Calculated properties

Within HSE, a Te vacancy in CsErCdTe3 (Cmcm) (8f (0, 0.38, 0.54)) (remark: further charges may be stable; 4f levels left out) is found to have a (2+/0) defect level above the top of the valence band of 0.68 eV and a (2+/0) defect level below the bottom of the conduction band of 1.52 eV. A Mg self-interstitial in ordered Mg0.5Zn0.5Se (P3m1) was studied in r2SCAN+rVV10 with HSE06 band edges (remark: further charges may be stable), where its (2+/+) defect level above the top of the valence band equals 2.63 eV, its (2+/+) defect level below the bottom of the conduction band equals 0.14 eV, its (+/0) defect level above the top of the valence band equals 2.74 eV and its (+/0) defect level below the bottom of the conduction band equals 0.03 eV.